DFT results

| Crystal | Space group | Functional | Remark | Result |
|---|---|---|---|---|
| NbSn | Pnma | r²SCAN | - | net magnetic moment 0.00 μB/formula unit |
| BaMnP | P4/nmm | r²SCAN | - | net moment per formula unit 0.00 μB |
| Cs2Ce4Cu4S9 | C2/m | r²SCAN | - | net moment per formula unit 4.00 μB |
| SrNiRuO6 | P312 | r2SCAN+U | - | total magnetic moment 2.00 μB per formula unit |
| Mn2FeSi3 | Cmmm | HSE12 | another spin order may be lower | total spin moment 7.38 μB per formula unit |
| wadeite-type Rb2TiSi3O9 | - | r²SCAN | - | total spin moment 0.00 μB per formula unit |
| ZnFe2O4 (zinc iron oxide) | P3m1 | r2SCAN+U | - | net magnetic moment 1.67 μB per formula unit |
| Na4Np3TiS8 | R-3m | r²SCAN | - | net magnetic moment 13.00 μB/formula unit |
| Li2AcAlS4 | Ama2 | r²SCAN | - | M_tot per f.u. 0.00 Bohr magnetons |
| MnRh4Ge2 | R-3m | r²SCAN | - | total magnetic moment 0.00 μB/formula unit |
| CaTh3As4 | P4/mmm | r²SCAN | - | total magnetic moment 0.00 μB/formula unit |
| KCuZnTe2 | I-4m2 | r²SCAN | - | total magnetic moment 0.00 μB per formula unit |
| Mg2PBr | P3m1 | r2SCAN+rVV10 | - | M_tot per f.u. 0.00 Bohr magnetons |
| Fe12As5 | R32 | r²SCAN | - | magnetic moment per formula unit 28.74 μB |
| AgBr (silver monobromide) | P4/nmm | vdW-DF-cx | - | net moment per formula unit 0.00 μB |
| Mn2FeGe3 | Cmmm | r²SCAN | - | net magnetic moment 6.19 μB/formula unit |
| YAgW2O8 | C2/m | HSE | - | magnetic moment 0.00 μB/formula unit |
| Sr7W5O22 | P-1 | HSE | - | magnetic moment 0.00 μB/formula unit |
| MgCrF6 | R-3 | r2SCANh | the magnetic order is undecided | net magnetic moment 2.0 μB/formula unit |
| Ra2As2O7 | P-1 | r²SCAN | - | magnetic moment per formula unit 0.00 μB |
| KCrO2 | R-3m | r²SCAN | - | total spin moment per formula unit 0.00 μB |
| Rb2GeBr6 | Fm-3m | r2SCAN+rVV10 | - | magnetic moment 0.00 μB per formula unit |
| VW2NbS8 | P3m1 | vdW-DF2 | another spin order may be lower | total spin moment 0.86 μB/formula unit |
| BiCu3SnS4 | P-42m | r2SCAN+rVV10 | - | total magnetization 0.00 μB per formula unit |
| Sr2NbO4 | I4/mmm | r²SCAN | - | total spin moment per formula unit 0.00 μB |
| PaIn3 | Pm-3m | r²SCAN | - | total magnetic moment 0.00 μB/formula unit |
| Lu2UTiO8 | C2 | HSE | - | net moment 0.00 μB/formula unit |
| γ-Ti3O5 | C2/c | r2SCAN+U | the magnetic order is undecided | total magnetic moment per formula unit 2.0 μB |
| Ba5Ga5Sn | P-6m2 | r²SCAN | - | net magnetic moment 0.00 μB/formula unit |
| BaSrSiS4 | P21/m | HSE | - | magnetic moment per formula unit 0.00 μB |
| MgCo2Mn2O8 | Imm2 | r2SCAN+U | - | magnetic moment 0.00 μB/formula unit |
| Co2Al2Cu | R3m | GGA-PBEsol | another spin order may be lower | total magnetic moment per formula unit 1.56 μB |